| Compound | Symmetry | Functional | Result |
|---|---|---|---|
| cubic BaCl₂ | Fm3̄m | GGA-PBEsol | total magnetization per formula unit 0.00 Bohr magnetons |
| Fe₃RhTi₄ | Im3̄m | GGA-PBE | net moment 0.47 μB/formula unit |
| CdCu₂S₃SnTe | Cm | r²SCAN+rVV10 | magnetic moment 0.00 μB per formula unit |
| C₁₀Ca₃CrFe₄Lu₂ | Amm2 | r²SCAN | total magnetic moment 9.43 μB per formula unit |
| GeNb₈Ta | R3̄m | r²SCAN | total magnetic moment per formula unit 0.00 μB |
| Hf₄NO | P2₁/c | r²SCAN | total spin moment per formula unit 0.00 μB |
| BrI₆LiZn | P1 | r²SCAN | total spin moment 0.00 μB per formula unit |
| O₃SnZr | R3m | r²SCAN | magnetic moment per formula unit 0.00 μB |